r²SCAN+rVV10 with HSE06 band edges run on HfRu(110)/BeSiN2(010) interface (remark: this method failed a lab check: a barrier's change between two metals on one substrate) finished: electron Schottky barrier = 2.79 eV, hole Schottky barrier = 3.71 eV
r²SCAN+rVV10 with HSE06 band edges run on Be(0001)/SnO(001) interface (remark: this method failed a lab check: a barrier's change between two metals on one substrate) finished: electron Schottky barrier = -0.309 eV, hole Schottky barrier = 0.552 eV
r²SCAN+rVV10 with HSE06 band edges run on single-layer arsenene on a VS2 electrode (remark: this method failed a lab check: a barrier's change between two contacts, against spectra) finished: electron Schottky barrier = 1.57 eV, hole Schottky barrier = 0.535 eV
r²SCAN with HSE06 band edges run on VB2/CdS(000-1) Schottky contact (remark: this method failed its lab check) finished: electron Schottky barrier = -0.11 eV, hole Schottky barrier = 2.28 eV